La2ScCrS6 [P21/c], temperature: 600 K | DFT (r2SCAN) | median free path (heat carriers): 18 nm | median speed (heat carriers): 2.6 km/s | median lifetime (heat carriers): 6.4 ps
Cu2HgSiTe2S2 [C2], V_Si defect, growth conditions most conducive to defect formation | r²SCAN with HSE06 band edges | formation energy with Fermi level in mid gap: 2.11 eV
Cu2UO2(PO4)2 [C2/m] | r²SCAN+U | electrons per atom (filled shells, P 3p): 1.0 | band centre from the valence band top (filled shells, P 3p): -5.12 eV | electrons per atom (filled shells, O 2p): 4.9 | band centre from the valence band top (filled shells, O 2p): -2.80 eV
amorphous Nb78Ge22 | DFT (r2SCAN) (remark: a learned potential made the glass; not converged) | thermopower at 300 K: 3.3 μV/K